| formula | symmetry | system | functional | remark | result | experiment |
|---|---|---|---|---|---|---|
| IrLa4TeS2 | P2/m, no. 10 | - | r²SCAN+rVV10 | - | states at the Fermi level per eV per atom of its element (La 5d) 0.90; states at the Fermi level per eV per atom of its element (La 4f) 0.094; states at the Fermi level per eV per atom of its element (Ir 5d) 0.24; states at the Fermi level per eV per atom of its element (Te 5s) 0.003; states at the Fermi level per eV per atom of its element (Te 5p) 0.079; states at the Fermi level per eV per atom of its element (S 3p) 0.061 | - |
| AlSc3Se4Te2 | C2, no. 5 | - | GGA-PBEsol | - | longitudinal speed of sound in a polycrystal 4.128 km/s; transverse speed of sound in a polycrystal 2.381 km/s; elastic Debye temperature 267.8 K | - |
| AlGaB3N5 | R3m, no. 160 | (0001) plane strained biaxially by -0.75% | MS0 | - | calculated smallest direct gap 3.581 eV | - |
| stannum indium sulfide | R3m, no. 160 | - | r2SCAN meta-GGA | - | electron Frohlich coupling 0.581; electron polaron binding 21 meV; electron polaron mass 0.17 m_e; mean longitudinal polar phonon 36 meV | - |
| PrMoO4Cl | P21/c | - | r2SCAN meta-GGA | - | hole mass (along b) 0.93 m_e; hole mass (along c) 1.9 m_e | - |
| ordered In0.5Ga0.5N | Pmc21, no. 26 | - | r²SCAN+rVV10 | - | volume 13 Å³/atom | - |
| BiGaAu4 | C2/m, no. 12 | - | r2SCAN meta-GGA | - | interband ε2 (3 eV) 12; interband ε2 (5 eV) 5.3 | - |
| Cu2MgSnSe4 | Pmn21 | - | r2SCAN meta-GGA | - | density 5.06 g/cm³; energy above competing phases 25 meV/atom; cohesive energy 3.47 eV/atom | Cu2MgSnSe4 (tetragonal, I-42m): density 5.197 g/cm³ (polycrystal, calculated from X-ray cell) |
| Ti2VGe6 | C222 | - | r2SCAN meta-GGA | - | elastic constant (C44) 90.4 GPa; elastic constant (C55) 94.6 GPa; elastic constant (C66) 109 GPa | - |
| chalcopyrite-type CuPN2 | - | at 300 kelvin | r2SCAN meta-GGA | - | cubic forces at classical thermal displacements percent of harmonic 14; four phonon percent of heat carrying phonons scattering 18; tunnelling percent of conductivity 2 | - |
| ordered CuSn0.75Ge0.25 | P-6m2, no. 187 | - | anisotropic Eliashberg theory in r²SCAN | - | superconducting temperature by anisotropic Eliashberg theory in r2SCAN 0.5 K | - |
| AlZr3 | Pm-3n, no. 223 | - | r2SCAN meta-GGA | - | states at the Fermi level 0.92 per eV per atom | - |
| TaCo | Pm-3m | -3% biaxial strain in the (001) plane | GGA-PBEsol | not the ground state | net moment 0.4 μB/atom | - |
| TiCrMn2Te6 | R3, no. 146 | - | r²SCAN+rVV10 | - | calculated band gap 0.0 eV | - |
| Co4MnCr | C2/m, no. 12 | - | r²SCAN + spin-orbit coupling | - | magnetic anisotropy constant 1.00 MJ/m³; magnetic anisotropy energy 0.073 meV per magnetic atom; magnetic anisotropy field 2.3 T; magnetic hardness parameter 1.03; bound on the energy product 237 kJ/m³; spin magnetisation 1.09 T | - |
| Pt5PdMg6 | Cmmm, no. 65 | - | r2SCAN meta-GGA | - | states at Fermi level with spin-orbit coupling 0.21 per eV per atom | - |